With r2SCAN meta-GGA, we obtain for In$_{3}$Fe$_{2}$Hf$_{3}$ (P-62m, #189) a net moment of 0.31 μB/atom.
With PBEsol+SOC, we obtain for Co$_{2}$ZnMnSe$_{4}$ (P-42m, #111) (remark: doubtful: the cells may be in different spin or electronic states, so their differences needn't come from the stated change) a net moment of 0.87 μB/atom.
Calculations on Co2Au2O5 (P-3m1) with r2SCAN+U (remark: the magnetic order is undecided) yield a net moment of 0.33 μB/atom.
Calculations on theta-Al$_{13}$Fe$_{4}$ (C2/m, #12) with r2SCAN+D4 (remark: in its own antiferromagnetic order) yield a net moment of 0.00 μB/atom.
With PBEsol+SOC, we obtain for SmKSe$_{2}$ (R-3m, #166) (on the lattice of KSmTe2) a net moment of 1.24 μB/atom.
With BEEF-vdW, we obtain for Co$_{5}$Ti$_{3}$ (Cmmm, #65) (+1% uniaxial strain along [001]) a net moment of 0.11 μB/atom.
Calculations on Ir$_{2}$BiTe$_{3}$ (P-3m1, #164) with r2SCAN+rVV10 yield a net moment of 0.00 μB/atom.
With r2SCAN+rVV10, we obtain for HgMg$_{2}$O$_{3}$ (C2/m, #12) a net moment of 0.00 μB/atom.
Calculations on Ru$_{3}$CoCa$_{2}$Ge$_{4}$ (P-4m2, #115) with r2SCAN meta-GGA yield a net moment of 0.00 μB/atom.
Calculations on PdSnF6 (P-31c) with r2SCAN meta-GGA yield a net moment of 0.00 μB/atom.
With r2SCAN+U, we obtain for HfFeLi$_{4}$O$_{6}$ (C2, #5) a net moment of 0.00 μB/atom.
Calculations on Ba15SrSn8Te24 (P1) with HSEsol yield a net moment of 0.00 μB/atom.
With SOGGA, we obtain for AlCo$_{2}$Nd$_{2}$ (Immm, #71) (at 20 GPa) a net moment of 1.10 μB/atom.
With r2SCAN meta-GGA, we obtain for Ru2NbAl (Fm-3m) a net moment of 0.00 μB/atom.
With DFT-LDA, we obtain for PtFe5 (C2/m) (spins ferromagnetic) a net moment of 2.20 μB/atom.
With r2SCAN+rVV10, we obtain for Pt$_{6}$La (R-3m, #166) a net moment of 0.00 μB/atom.